1. Cu13 Nb6 O36 Ta6 (C2/m, no. 12), compare: mixture: DFT-PBEsol volume in PBEsol 13.72 Å³ per atom, formation energy in PBEsol -1.983 eV per atom, largest moment on an atom in PBEsol 0.05 μB